DFT results

| Formula | Space group | System | Method | Remark | Result |
|---|---|---|---|---|---|
| rock salt ZrN | Fm-3m | - | MS2 | - | density of electronic states g(E) within roughly 0.4 eV on either side of the Fermi level 0.320 states/eV per atom |
| monoclinic ordered Hf0.125Ti0.875N | C2/m | Mo_Ti defect (site 4 of 4), 1/21 substitution | HSEsol | doubtful: the cells may differ in a second way, such as a distortion that only some of them made, so their differences needn't come from the stated change | density of electronic states g(E) within roughly 0.4 eV on either side of the Fermi level 0.288 states/eV per atom |
| monoclinic MnAu8Cu2 | C2/m | biaxial ε_∥ = -0.75%, (100) plane | HSEsol | - | density of electronic states g(E) within roughly 0.4 eV on either side of the Fermi level 0.236 states/eV per atom; spin polarisation in the vicinity of the Fermi level -2.92 %; maximum atom-resolved spin moment 4.484 Bohr magnetons |
| hexagonal WRh3 | P63/mmc | La_W defect, 1/6 substitution | HSE06 | - | density of electronic states g(E) within roughly 0.4 eV on either side of the Fermi level 0.557 states/eV per atom |
| rhombohedral Fe7Rh | R-3m | V_Rh^0 defect, 32-site supercell | MGGAC | - | density of electronic states g(E) within roughly 0.4 eV on either side of the Fermi level 0.683 states/eV per atom; spin polarisation in the vicinity of the Fermi level -64.19 %; net magnetic moment of the simulation cell (spin only) 80.79 Bohr magnetons; maximum atom-resolved spin moment 2.961 Bohr magnetons |
| tetragonal ZnAg3Zr4Bi4 | I4mm | at the lattice parameters of Mg3ZnZr4Bi4 | BEEF-vdW | - | density of electronic states g(E) within roughly 0.4 eV on either side of the Fermi level 0.852 states/eV per atom |
| VO2 | Cmcm | - | WC | - | density of electronic states g(E) within roughly 0.4 eV on either side of the Fermi level 0.454 states/eV per atom; spin polarisation in the vicinity of the Fermi level 97.63 %; maximum atom-resolved spin moment 1.659 Bohr magnetons |
| monoclinic AlB3N3As | Pm | - | HSE12 | - | density of electronic states g(E) within roughly 0.4 eV on either side of the Fermi level 0.112 states/eV per atom |
| monoclinic AgFe2GaTe4 | C2 | - | r2SCAN | - | density of electronic states g(E) within roughly 0.4 eV on either side of the Fermi level 0.436 states/eV per atom; spin polarisation in the vicinity of the Fermi level -45.82 %; maximum atom-resolved spin moment 3.273 Bohr magnetons |
| tetragonal MnCo7 | P4/mmm | V_Mn^0 defect, 32-site supercell | PBEsol | doubtful | density of electronic states g(E) within roughly 0.4 eV on either side of the Fermi level 1.390 states/eV per atom; spin polarisation in the vicinity of the Fermi level -34.04 %; net magnetic moment of the simulation cell (spin only) 41.75 Bohr magnetons; maximum atom-resolved spin moment 2.416 Bohr magnetons |
| monoclinic ordered TaSe0.75S1.25 | Cm | - | rev-vdW-DF2 | - | density of electronic states g(E) within roughly 0.4 eV on either side of the Fermi level 0.493 states/eV per atom |
| tetragonal TaNbCo6Al4 | I4/mmm | biaxial ε_∥ = -2.25%, (001) plane | mBEEF | - | density of electronic states g(E) within roughly 0.4 eV on either side of the Fermi level 0.433 states/eV per atom |